Calculated properties

Within a learned potential, harmonic, on a structure that the potential relaxed and DFT didn't, Gd4O5Se in P-3m1 is found to have an upper edge divided by lower edge of the lowest-frequency gap in the phonon spectrum computed with a machine-learning force field (1 without a gap) of 1, a MLIP zero-point energy E_ZPE of 49.0 meV atom⁻¹ and a vibrational entropy at 298 K from a machine-learning potential of 258 J/(mol K).
AcAsS in P2_1/m was studied in PET-MAD, harmonic (on a structure that the potential relaxed and DFT didn't), where its upper edge divided by lower edge of the lowest-frequency gap in the phonon spectrum computed with a machine-learning force field (1 without a gap) equals 1, its MLIP zero-point energy E_ZPE equals 27.0 meV atom⁻¹, its vibrational entropy at 298 K from a machine-learning potential equals 112.2 J/(mol K) and its harmonic heat capacity at 298 K by a learned potential equals 71.4 J/(mol K).
Li2Ag3H in P-3m1 was studied in PET-OMAD, harmonic (on a structure that the potential relaxed and DFT didn't), where its upper edge divided by lower edge of the lowest-frequency gap in the phonon spectrum computed with a machine-learning force field (1 without a gap) equals 1.65, its MLIP zero-point energy E_ZPE equals 59.7 meV atom⁻¹, its vibrational entropy at 298 K from a machine-learning potential equals 163.8 J/(mol K) and its harmonic heat capacity at 298 K by a learned potential equals 118.8 J/(mol K).
Within a learned potential, harmonic, on a structure that the potential relaxed and DFT didn't, Cs2Ti3O7 in P-42_1m is found to have an upper edge divided by lower edge of the lowest-frequency gap in the phonon spectrum computed with a machine-learning force field (1 without a gap) of 1.35, a MLIP zero-point energy E_ZPE of 63.1 meV atom⁻¹ and a vibrational entropy at 298 K from a machine-learning potential of 308 J/(mol K).
RuRhSb2 in P2_1/m (element: Sb) was studied in a learned potential, harmonic, on a structure that the potential relaxed and DFT didn't, where its upper edge divided by lower edge of the lowest-frequency gap in the phonon spectrum computed with a machine-learning force field (1 without a gap) equals 1, its MLIP zero-point energy E_ZPE equals 30.1 meV atom⁻¹, its vibrational entropy at 298 K from a machine-learning potential equals 134.0 J/(mol K), its antimony phonon band centre from a machine-learned interatomic potential equals 158 1/cm and its 1D u_rms (Sb, 298 K, ML potential) equals 0.065 Å.
Within a learned potential, harmonic, on a structure that the potential relaxed and DFT didn't, Na2Mn5Ge2O10 in C2 is found to have an upper edge divided by lower edge of the lowest-frequency gap in the phonon spectrum computed with a machine-learning force field (1 without a gap) of 1.21, a MLIP zero-point energy E_ZPE of 63.1 meV atom⁻¹ and a vibrational entropy at 298 K from a machine-learning potential of 408 J/(mol K).
Within PET-OMat, harmonic (on a structure that the potential relaxed and DFT didn't), MgIrH3 in Cmcm (element: H) is found to have an upper edge divided by lower edge of the lowest-frequency gap in the phonon spectrum computed with a machine-learning force field (1 without a gap) of 1.5, a MLIP zero-point energy E_ZPE of 135.8 meV atom⁻¹, a vibrational entropy at 298 K from a machine-learning potential of 75.5 J/(mol K), a harmonic heat capacity at 298 K by a learned potential of 65.5 J/(mol K) and a hydrogen phonon band centre from a machine-learned interatomic potential of 1099 1/cm.
Within PET-OMAD, harmonic (on a structure that the potential relaxed and DFT didn't), Cs2GeF6 (cesium hexafluorogermanate) in Fm-3m (element: Cs) is found to have an upper edge divided by lower edge of the lowest-frequency gap in the phonon spectrum computed with a machine-learning force field (1 without a gap) of 2.24, a MLIP zero-point energy E_ZPE of 44.1 meV atom⁻¹, a vibrational entropy at 298 K from a machine-learning potential of 301.5 J/(mol K), a harmonic heat capacity at 298 K by a learned potential of 193.5 J/(mol K), a cesium phonon band centre from a machine-learned interatomic potential of 55 1/cm and a 1D u_rms (Cs, 298 K, ML potential) of 0.163 Å.
Within a learned potential, harmonic, on a structure that the potential relaxed and DFT didn't, TiCoP in Pnma is found to have an upper edge divided by lower edge of the lowest-frequency gap in the phonon spectrum computed with a machine-learning force field (1 without a gap) of 1.24, a MLIP zero-point energy E_ZPE of 53.4 meV atom⁻¹ and a vibrational entropy at 298 K from a machine-learning potential of 61.2 J/(mol K).
Os2Au3Al3 in P4/mmm was studied in a learned potential, harmonic, on a structure that the potential relaxed and DFT didn't, where its upper edge divided by lower edge of the lowest-frequency gap in the phonon spectrum computed with a machine-learning force field (1 without a gap) equals 1.67, its MLIP zero-point energy E_ZPE equals 33.8 meV atom⁻¹ and its vibrational entropy at 298 K from a machine-learning potential equals 276.0 J/(mol K).
BaBe2(PO4)2 in P2_1/c (element: Ba) was studied in a learned potential, harmonic, on a structure that the potential relaxed and DFT didn't, where its upper edge divided by lower edge of the lowest-frequency gap in the phonon spectrum computed with a machine-learning force field (1 without a gap) equals 1.02, its MLIP zero-point energy E_ZPE equals 102.7 meV atom⁻¹, its vibrational entropy at 298 K from a machine-learning potential equals 187 J/(mol K), its barium phonon band centre from a machine-learned interatomic potential equals 103 1/cm and its 1D u_rms (Ba, 298 K, ML potential) equals 0.085 Å.
Within PET-MAD, harmonic (on a structure that the potential relaxed and DFT didn't), Tl2HgSe4 in Cmc2_1 is found to have an upper edge divided by lower edge of the lowest-frequency gap in the phonon spectrum computed with a machine-learning force field (1 without a gap) of 1.49, a MLIP zero-point energy E_ZPE of 19.7 meV atom⁻¹, a vibrational entropy at 298 K from a machine-learning potential of 332.5 J/(mol K) and a harmonic heat capacity at 298 K by a learned potential of 170.1 J/(mol K).